DFT results

Within DFT-r2SCAN, V3Mn4Si (R-3m) is found to have a unit-cell volume (hexagonal axes, 24 atoms) of 315.1 Å³ and a volume per atom of 13.13 Å³.

RbGd3O4F2 (P-3m1, trigonal) was studied in r2SCAN+rVV10, where its unit-cell volume equals 157.6 Å³, its number of atoms in the cell equals 10 and its volume per atom equals 15.76 Å³.